lead cyanamide in Pnma, p-type conduction by r²SCAN with spin–orbit coupling -> Seebeck coefficient at 900 K (doping 1e+18 per cm³) 794 μV/K, Seebeck coefficient at 900 K (doping 1e+19 per cm³) 596 μV/K, Seebeck coefficient at 900 K (doping 1e+20 per cm³) 398 μV/K, Seebeck coefficient at 900 K (doping 1e+21 per cm³) 203 μV/K
Mg2SnBi in P1 by r²SCAN+rVV10 -> colour CIELAB (L*) 78, colour CIELAB (a*) 1, colour CIELAB (b*) -3, colour CIELAB (C*) 4